DFT results

formula  symmetry  method  lowest optical phonon at the zone centre (negative if imaginary) [cm⁻¹]
SrAg5  P6/mmm, no. 191  vdW-DF2  34.20